Computed values

| crystal | symmetry | case | method | remark | result |
|---|---|---|---|---|---|
| orthorhombic Nb<sub>5</sub>Ti<sub>5</sub>P<sub>6</sub> | Amm2, No. 38 | - | r2SCAN | - | optical reflectivity R at 450 nm 54 %; optical reflectivity R at 550 nm 55 %; optical reflectivity R at 633 nm 58 %; optical reflectivity R at 650 nm 59 % |
| Rb3CuPd2F9 | C2/m | - | r2SCAN+U | - | occupation n_4p per Rb atom 6.0; rubidium 4p band centre (filled states only, valence band top at zero) -9.11 eV; occupation n_3d per Cu atom 9.1; copper 3d band centre (filled states only, valence band top at zero) -3.64 eV; occupation n_4d per Pd atom 8.3; palladium 4d band centre (filled states only, valence band top at zero) -1.93 eV |
| Pd8Pt2Bi | C2/m | - | r2SCAN | - | shear modulus 39.7 GPa; E-modulus 111 GPa; Poisson ratio (ν) 0.40; mass density 13.9 g/cm3; bulk modulus 182 GPa; universal anisotropy index A^U 2.3 |
| orthorhombic Ga<sub>3</sub>NP<sub>2</sub> | Imm2, No. 44 | (010) facet, 5.5 Å film | r2SCAN+rVV10 | - | valence band maximum below the vacuum level 5.79 eV |
| orthorhombic SnBiO<sub>2</sub>Cl | Cmcm, No. 63 | - | r2SCAN+rVV10 | with spin-orbit coupling | signed distance to the hull of all other phases (positive above) 111 meV atom⁻¹ |
| Li2Pt(OH)6 | P-3 | - | r2SCAN+rVV10 and r2SCAN | - | α<sub>e</sub> 3.06; polaronic binding energy of a conduction electron 226 meV; m*<sub>pol</sub> (electron) 3.0 m₀; average LO phonon energy 71 meV |
| monoclinic NpPaMnO<sub>6</sub> | C2/c, No. 15 | - | r2SCAN+U | - | Mn local moment 4.24 μ_B; Pa local moment 0.04 μ_B; Np local moment 1.82 μ_B |
| Pt6CuGa | Fm-3m | - | r2SCAN | - | occupation n_4p per Ga atom 2.2; barycentre of the filled part of the Ga 4p band referenced to the Fermi energy -4.99 eV |
| tetragonal ZnNdAsO | P4/nmm, No. 129 | (101) facet, terminated by As over ZnO | r2SCAN | - | outward relaxation of surface As atoms relative to the slab center 0.04 Å |
| amorphous Ge-doped In<sub>2</sub>O<sub>3</sub> (15 cation % Ge) | - | - | r2SCAN+rVV10 | a learned potential made the glass | clamped-ion relative permittivity 4.32; static dielectric constant 15.8 |
| triclinic C<sub>15</sub>H<sub>15</sub>NO<sub>4</sub>S | P-1, No. 2 | - | r2SCAN+rVV10 | - | EFG V<sub>zz</sub> (N) -8.52 ×10²¹ V/m²; asymmetry parameter of the electric field gradient at N 0.43; N quadrupolar coupling magnitude 4.21 MHz; highest zero-field quadrupole resonance frequency of the N nuclei 3.61 MHz; EFG V<sub>zz</sub> (S) 5.96 ×10²¹ V/m²; asymmetry parameter of the electric field gradient at S 0.35 |
| cubic InZr<sub>3</sub>C | Pm-3m, No. 221 | - | HSE06 | - | calculated band gap 0.00 eV |
| Ni on top of a-HfSiO<sub>4</sub> | - | - | r2SCAN with HSE06 band edges | a learned potential made the glass; doubtful | φ<sub>Bp</sub> 4.32 eV |
| SnS2O8 | C2/m | - | LDA | - | calculated band gap 2.56 eV |
| rhombohedral LaAlO<sub>3</sub> (01-12) deposited on trigonal Rb<sub>2</sub>PtC<sub>2</sub> (10-10) | - | - | r2SCAN+rVV10 | - | shortest interfacial contact distance 2.68 Å |
| orthorhombic VSe<sub>5</sub> | Cmcm, No. 63 | - | r2SCAN+rVV10 | - | volume 23.9 Å^3/atom |
| orthorhombic GaYBa<sub>2</sub>S<sub>5</sub> | Cmc2<sub>1</sub>, No. 36 | - | r2SCAN | - | refractive index n<sub>a</sub> (E ∥ a) 2.328; n (E ∥ b) 2.230; index of refraction for c-polarized light 2.226 |
| monoclinic LaSbF<sub>8</sub> | P2<sub>1</sub>/m, No. 11 | hole-type charge carriers | HSE06 + SOC | The holes are so heavy that they may hop rather than move in bands, which the calculation assumes | maximum power factor per unit relaxation time (PF/τ) at 300 K 3.9 ×10¹⁰ W/(m K² s); maximum power factor per unit relaxation time (PF/τ) at 600 K 3.3 ×10¹⁰ W/(m K² s); maximum power factor per unit relaxation time (PF/τ) at 900 K 3.3 ×10¹⁰ W/(m K² s) |
| amorphous Si<sub>28.5</sub>B<sub>6.7</sub>O<sub>60.3</sub>N<sub>4.5</sub> | - | - | r2SCAN | a learned potential made the glass | static dielectric constant 3.901 |
| V3Mo2Rh | P4/mmm | - | r2SCAN | - | interband contribution to ε<sub>2</sub> at 3 eV 24; interband contribution to ε<sub>2</sub> at 5 eV 14 |
| orthorhombic SeO<sub>2</sub> | Fdd2, No. 43 | - | PBEsol | doubtful: two programs disagree under PBEsol | lowest optical phonon frequency at Γ (imaginary shown as negative) 23.62 cm^-1 |
| NbPd2 | Immm | at 9 GPa | HSE12s | - | volume 14.8 Å^3/atom |
| cubic ZnSe (110) deposited on tetragonal NdOBr (001), coincidence cell 2 | - | - | r2SCAN+rVV10 with HSE06 band edges | 4f levels left out | VBM of the film relative to the substrate 1.58 eV; CBM of the film relative to the substrate -1.58 eV |
| Ce2NpN4 | Pbam | - | r2SCAN | - | mean Bader charge on cerium atoms 1.91 e; mean Bader charge on neptunium atoms 2.28 e; mean Bader charge on nitrogen atoms -1.53 e |